DFT results

According to DFT-LDA, Ta2CSi (space group Pmc21) has a mean density of states in a window of roughly ±0.2 eV centred on E_F of 0.317 states/eV per atom.
At the DFT (PBEsol) level, Mg3TiRh4 (space group P4/mmm) (+2.4% [001] uniaxial strain) shows a mean density of states in a window of roughly ±0.2 eV centred on E_F of 0.387 states/eV per atom and an applied uniaxial stress (σ > 0 for tension) of 3.257 GPa.